When VNiC in P-62m is calculated with PBEsol+DMFT, the Sommerfeld parameter γ is 12.573 mJ/(mol K²).